{"formula": "alpha-Sr2VO4", "sg": "I4/mmm", "xc": "r²SCAN, with independent particles", "film extinction coefficient at 248 nm": 0.73, "n (film, λ = 248 nm)": 2.10}